Calculated properties

N1 P5 Sr9 [Cm, No. 8] was studied in DFT-HSE06, where its heat of formation equals -1.00 eV per atom. Within DFT-r2SCAN, O6 Ra1 Sn1 Sr1 Zr1 [F-43m, No. 216] is found to have a shortest Sn–O distance of 2.07 angstrom, a shortest Zr–O distance of 2.09 angstrom, a shortest Ra–O distance of 2.94 angstrom and a shortest Sr–O distance of 2.94 angstrom. Mo1 N4 Y2 [P212121, No. 19] was studied in DFT-r2SCAN, where its net spin moment equals 0.00 μB per atom. Within N12, Ag2SiSe3 [P21/c] (remark: doubtful: it includes the strain energy of another functional's geometry) is found to have a heat of formation of -0.23 eV per atom.